Computed values

When KCaAt3 [P63/mmc] is calculated with DFT (PBEsol), the volume is 46.5 A^3/atom.
When Li on Cd's site in Cd2ZnTe3 [Cc] (site 4a at 0 0.08 0) is calculated with HSE06 hybrid DFT, the transition level ε(0/-1) measured from the VBM is 0.05 eV and the transition level ε(0/-1) measured down from the CBM is 1.71 eV.
When hexagonal Na3Sb [P63/mmc] is calculated with r²SCAN with spin–orbit coupling (remark: The undoped crystal's own electrons and holes change the coefficient by 10 μV/K or more up to 10¹⁸ per cm³ at 900 K, and the second set's often at heavier doping and lower temperature too. Those values hang on the gap, and on giving electrons and holes the same relaxation time. r2SCAN usually makes a gap too narrow. HSE06 gives these bands a gap of 0.85 eV), the intrinsic Seebeck coefficient at 600 K is -570 μV K⁻¹ and the intrinsic Seebeck coefficient at 900 K is -390 μV K⁻¹.
When TlBrF [Pm] is calculated with r²SCAN+rVV10, the volume is 24.6 A^3/atom.
When Ra2GeTe2Se2 [P21/m] is calculated with r²SCAN+rVV10, the calculated direct gap Eg^dir is 1.24 eV and the calculated Eg^SOC is 1.07 eV.
We ran r²SCAN+rVV10 on the (331) surface of Ru2ZrGe [Fm-3m] and found that its γ_surf is 2.71 J m⁻².
When Zr6NiIr5 [Immm] is calculated with r2SCAN meta-GGA, the Fermi-level DOS projected onto Zr 4d orbitals (per eV per Zr atom) is 0.63, the Fermi-level DOS projected onto Ni 3d orbitals (per eV per Ni atom) is 0.32 and the Fermi-level DOS projected onto Ir 5d orbitals (per eV per Ir atom) is 0.46.
We ran r2SCAN meta-GGA on HfFeAl [Amm2] and found that its formation enthalpy is -0.39 eV per atom.